Formula, Symmetry, System, Functional, Remark, γ_surf [J/m^2]
Sn5Mg, "P-62m, hexagonal", "(10-10) surface, 14.8 Å thick layer", r2SCAN, -, 0.22
B2 CuGd, -, "(100) surface, outermost layer a half-occupied layer of Cu, subsurface Gd", r2SCAN, -, 1.43
ZnCu2SiSe3S, "P1, triclinic", (010) surface, r²SCAN+rVV10, -, 0.60
Pt5Te6, "P-31c, trigonal", (11-24) surface, r²SCAN+D4, -, 0.41
Pt3Co8, "I4/mmm, tetragonal", (105) surface, r2SCAN, perhaps lowered by a distortion, 2.14
Rb2AgCl7, C2/m, "(010) surface, 10.3 Å film", r2SCAN, -, 0.15
Ni2SrP4, "Fddd, orthorhombic", "(113) surface, spin polarisation off", r2SCAN, -, 0.91
Co7Fe9, "Pm-3m, cubic", (110) surface, r2SCAN, -, 2.71
SmCsS2, "R-3m, rhombohedral", "(11-20) surface, 6.2 Å thick layer", PBEsol, -, 0.58
MgAg2SiS4, "Pc, monoclinic", (032) surface, r²SCAN+rVV10, perhaps lowered by a distortion, 0.54
Ru6TiP4, "P-6m2, hexagonal", (21-31) surface, r2SCAN, -, 2.08
AlMnLa3S7, "P6_3, hexagonal", "(10-10) surface, outermost layer a half-occupied layer of Mn, subsurface S", r2SCAN, -, 0.76
TiRuTe, F-43m, (110) surface, r²SCAN+rVV10, -, 1.63
Hg3SeTe2, "I-4m2, tetragonal", "(100) surface, 4.5 Å thick layer", PBEsol+D3, doubtful: it includes the strain energy of another functional's geometry, 0.28
TiZrO4, "P-42_1m, tetragonal", "(100) surface, 4.7 Å thick layer", LDA, doubtful: it includes the strain energy of another functional's geometry, 1.15
Zn3Ni2Hf2, "C2/m, monoclinic", "(100) surface, 12.3 Å thick layer", LDA, doubtful: it includes the strain energy of another functional's geometry, 2.56